Computed values

SevenNet-0+D3(BJ) (machine-learned potential) gives GaInCu$_2$O$_4$ (Pmma) a volume of the conventional unit cell of 201.0 Å³ and a number of atoms in the cell of 16.
revPBE+D3 predicts that beta-silver molybdate (remark: D3 may have made this false) has a volume of the conventional unit cell (Z = 8) of 813.7 Å³.